monoclinic Sb2STe2 (C2/m, #12); PBE; unit-cell volume 648.6 Å³; number of formula units Z 4
orthorhombic Ti2Ge3Si (Pmma, #51); r2SCAN; unit-cell volume 187.2 Å³; number of formula units Z 2; volume per atom 15.60 Å³
orthorhombic ThSiS (Imm2, #44); r2SCAN; unit-cell volume 264.8 Å³; number of formula units Z 4; volume per atom 22.07 Å³
ZrSe3 (P21/m); PBE+D3(BJ); unit-cell volume 183.9 Å³; number of atoms in the cell 8
tetragonal AgSnBi (P4/nmm, #129); PBEsol; unit-cell volume (6 atoms) 159.0 Å³
MAX-phase V2GaC; r2SCAN; unit-cell volume 94.24 Å³; number of formula units Z 2
rock-salt nickelous oxide; rigid-ion Morse (force field) (remark: not the ground state); unit-cell volume (Z = 4) 73.54 Å³
MoW3 (Fm-3m); PBEsol; unit-cell volume 249.9 Å³; number of formula units Z 4
trigonal Mo4Se5Te3 (P3m1, #156); BEEF-vdW; unit-cell volume 285.9 Å³; number of formula units Z 1
ScCuSe2 (R-3m); rev-vdW-DF2; unit-cell volume (hexagonal axes, Z = 3) 301.9 Å³
SrCaGeTa4Si7O28 (P1); r2SCAN; unit-cell volume 599.3 Å³; number of formula units Z 1; volume per atom 14.27 Å³
Sc4ZrHg (P4/mmm); MACE-MPA-0 (machine-learned potential); unit-cell volume (Z = 1) 142.9 Å³
TiCo6Ge6 (P6/mmm); MACE-MPA-0 (machine-learned potential); unit-cell volume (13 atoms) 170.9 Å³
hexagonal TiMoAl (P63/mmc, #194); r2SCAN; unit-cell volume 93.37 Å³; number of formula units Z 2; volume per atom 15.56 Å³
cubic NiIrZnGa (F-43m, #216); r2SCAN; unit-cell volume 205.8 Å³; number of atoms in the cell 16
CaScRh2 (P4/mmm); r2SCAN; unit-cell volume (4 atoms) 72.16 Å³